{"compound": "AuI", "space_group": "Cmme", "method": "rVV10", "unit cell volume [Å³]": 264.8, "number of atoms in the cell": 8}
{"compound": "double perovskite LiPr2IrO6", "method": "DFT (r2SCAN)", "volume of the unit cell (20 atoms) [Å³]": 243.4}